First-principles data

Q: What does r²SCAN+rVV10 give for C4H4N8 in P21/c?
A: The energy above hull is 511 meV/atom, the cohesive energy is 4.55 eV/atom and the density is 1.71 g/cm³.

Task: estimate the r2SCAN meta-GGA result for YScWO6 in P-31c.
Answer: bulk over shear modulus 2.09, longitudinal sound speed 6.55 km/s, transverse sound speed 3.54 km/s, mean sound speed 3.95 km/s, Debye temperature 503 K and minimum lattice thermal conductivity 1.4 W/(m K)

Task: estimate the r²SCAN+U result for tetragonal VCs2F4 in I4/mmm (at 300 K).
Answer: median speed (heat carriers along the worst direction) 1.4 km/s and median lifetime (heat carriers along the worst direction) 29 ps

Task: estimate the r²SCAN+rVV10 result for triclinic C13H8BrI2NO in P-1.
Answer: field gradient Vzz (O) 13.2 ×10²¹ V/m², field gradient's asymmetry (O) 0.32, quadrupole coupling size (O) 8.15 MHz, highest NQR line (O) 2.40 MHz, field gradient Vzz (N) -7.73 ×10²¹ V/m² and field gradient's asymmetry (N) 0.01

Q: What does r2SCAN meta-GGA give for B2 ZnYb in Pm-3m?
A: The plasma energy is 4.4 eV, the root mean square Fermi speed is 0.44 ×10⁶ m/s, the states of both spins at Fermi level is 0.84 per eV per atom, the electron phonon coupling lambda is 0.15, the transport electron phonon coupling is 0.21 and the phonon energy below which half of the transport coupling lies is 14 meV.

Task: estimate the the study of adsorption in HSE06 (starting from r²SCAN's structures) result for the (110) surface plane of orthorhombic InMg2AgS4 in Pmn21 (slab: large).
Answer: adsorption energy of H2O by HSE06 -1.18 eV

Q: What does HSE12s give for hexagonal AlPtCa in P-62m?
A: The lowest optical phonon at the zone centre (negative if imaginary) is 72.07 cm⁻¹.

Task: estimate the r²SCAN+rVV10 result for monoclinic C10H8CdN2O2S2 in P21/c.
Answer: vibrational free energy (50 K) 185 meV/atom, vibrational free energy (100 K) 184 meV/atom, vibrational free energy (200 K) 178 meV/atom, vibrational free energy (298 K) 168 meV/atom, vibrational free energy (600 K) 115 meV/atom and vibrational free energy (1000 K) 7 meV/atom